With DFT (r2SCAN), we obtain for CdNa2GeO4 (I-4, No. 82) a largest coupling of a longitudinal thickness vibration of 7.0 %, a largest longitudinal piezoelectric strain coefficient of 11.8 pC/N, a largest longitudinal piezoelectric stress coefficient of 0.71 C/m², a largest transverse coefficient e31,f of a clamped film of 0.80 C/m², a largest longitudinal piezoelectric voltage coefficient of 168.4 mV m/N and a largest harvesting figure e31,f²/ε of 10.2 GPa.

With DFT (r2SCAN), we obtain for ordered CuBSe0.5S1.5 (C2, No. 5) a largest coupling of a longitudinal thickness vibration of 0.1 %, a largest longitudinal piezoelectric strain coefficient of 0.8 pC/N, a largest longitudinal piezoelectric stress coefficient of 0.13 C/m², a largest transverse coefficient e31,f of a clamped film of 0.22 C/m², a largest longitudinal piezoelectric voltage coefficient of 9.1 mV m/N and a largest harvesting figure e31,f²/ε of 0.6 GPa.